Simulation summary

Ca3Ga3As4 (P2/m)
functional: PET-MAD, harmonic, at constant volume, on a structure that the potential relaxed and DFT didn't
harmonic heat capacity at 298 K by a learned potential: 237 J/(mol K)

Nb$_{3}$Ru$_{4}$In intermetallic (R-3m)
functional: r2SCAN
distance to the convex hull: 40 meV per atom
E$_{coh}$ per atom: 6.16 eV per atom
electronic density of states at the Fermi level N(E$_{F}$): 0.85 per eV per atom
unrenormalised electronic heat capacity coefficient: 16.08 mJ/(mol K²)
mass density: 10.41 g/cm^3

V$_{2}$Rh$_{3}$ intermetallic (Immm), at 16 GPa
functional: PBEsol+DMFT
Sommerfeld coefficient γ: 14.610 mJ/(mol K²)

ScTi$_{2}$Pt$_{2}$In$_{3}$ intermetallic (Amm2)
functional: r2SCAN
distance to the convex hull: 14 meV per atom
E$_{coh}$ per atom: 4.73 eV per atom
electronic density of states at the Fermi level N(E$_{F}$): 0.47 per eV per atom
unrenormalised electronic heat capacity coefficient: 8.96 mJ/(mol K²)
mass density: 9.66 g/cm^3
energy of formation including the spin-orbit interaction: -0.728 eV per atom